Q: What does r²SCAN+rVV10 give for tetragonal LiAuI2 (lithium gold iodide) (space group P-42m)?
A: The unit-cell volume is 261.5 Å³, the number of formula units Z is 2 and the volume per atom is 32.69 Å³.

Task: estimate the GGA-PBE result for orthorhombic intermetallic TmAu3 (space group Pmma).
Answer: unit-cell volume 314.9 Å³, number of atoms in the cell 16 and volume per atom 19.68 Å³

Q: What does GGA-PBEsol give for LiScRhP (space group F-43m)?
A: The unit-cell volume is 215.4 Å³, the number of atoms in the cell is 16 and the volume per atom is 13.47 Å³.

Task: estimate the rigid-ion Morse (force field) result for tetragonal strontium orthosilicate (space group I4/mmm).
Answer: unit-cell volume 174.8 Å³ and number of formula units Z 2

Q: What does LDA give for monoclinic Li2 N2 O3 S3 (space group C2)?
A: The unit-cell volume (20 atoms) is 251.3 Å³.

Task: estimate the PBE0 result for cubic barium yttrium tantalate (space group Fm-3m).
Answer: unit-cell volume (Z = 4) 601.6 Å³ and volume per atom 15.04 Å³

Task: estimate the r²SCAN result for hexagonal germanium selenide (space group P63mc).
Answer: unit-cell volume 113.6 Å³ and number of atoms in the cell 4

Q: What does MACE-MPA-0+D3(BJ) (machine-learned potential) give for trigonal MgCdZn2O4 (magnesium cadmium zinc oxide) (space group P3m1)?
A: The unit-cell volume is 104.8 Å³, the number of formula units Z is 1 and the volume per atom is 13.10 Å³.

Q: What does r²SCAN+rVV10 give for tetragonal CuAl21S32 (copper aluminum sulfide) (space group P-4m2)?
A: The unit-cell volume is 975.8 Å³ and the number of atoms in the cell is 54.

Task: estimate the SCAN result for orthorhombic TaW2MoP4 (tantalum tungsten molybdenum phosphide) (space group Pmm2).
Answer: unit-cell volume 116.3 Å³ and number of atoms in the cell 8

Task: estimate the r²SCAN+U result for orthorhombic Co1 I1 K1 O6 (space group C2221).
Answer: unit-cell volume 519.5 Å³ and number of atoms in the cell 36

Q: What does BEEF-vdW give for tetragonal intermetallic TaCoRh2 (space group P4/mmm)?
A: The unit-cell volume is 56.22 Å³ and the number of atoms in the cell is 4.

Task: estimate the vdW-DF3-opt2 result for distorted rutile molybdenum dioxide.
Answer: unit-cell volume (12 atoms) 132.1 Å³ and volume per atom 11.01 Å³

Task: estimate the r²SCAN result for cubic RaZrO3 (radium zirconium oxide) (space group Pm-3m).
Answer: unit-cell volume (5 atoms) 76.50 Å³ and volume per atom 15.30 Å³

Task: estimate the r²SCAN result for orthorhombic Li5TlO4 (lithium thallium oxide) (space group Pmmn).
Answer: unit-cell volume 219.8 Å³ and number of atoms in the cell 20

Task: estimate the r²SCAN+rVV10 result for Li9Ba2Cu19 (space group P-3m1).
Answer: unit-cell volume 516.9 Å³ and number of formula units Z 1